(NH4)2SeBr6 (Fm-3m) by r2SCAN+rVV10 shifted to the HSE06 gap → α at 589 nm (direct transitions only) 0.00 per μm, η_max of an ideal 0.5 μm thick solar cell (direct transitions only) 9.0 %
KBiO3 (potassium bismuthate) (Pn-3) by r2SCAN shifted to the HSE06 gap → α at 589 nm (direct transitions only) 0.00 per μm, η_max of an ideal 0.5 μm thick solar cell (direct transitions only) 10.1 %
Cu6GaO8Cl (Fm-3m) by r2SCAN shifted to the HSE06 gap → α at 589 nm (direct transitions only) 15 per μm, η_max of an ideal 0.5 μm thick solar cell (direct transitions only) 19.2 %
spinel MnRh2O4 by r2SCAN+U shifted to the HSE06 gap → α at 589 nm (direct transitions only) 0.00 per μm, η_max of an ideal 0.5 μm thick solar cell (direct transitions only) 7.7 %
TiVF6 (Fm-3m) by r2SCAN+U shifted to the HSE06 gap → α at 589 nm (direct transitions only) 32 per μm, η_max of an ideal 0.5 μm thick solar cell (direct transitions only) 24.7 %
Sc2WH6 (Fm-3m) by r2SCAN shifted to the HSE06 gap → α at 589 nm (direct transitions only) 15 per μm, η_max of an ideal 0.5 μm thick solar cell (direct transitions only) 29.2 %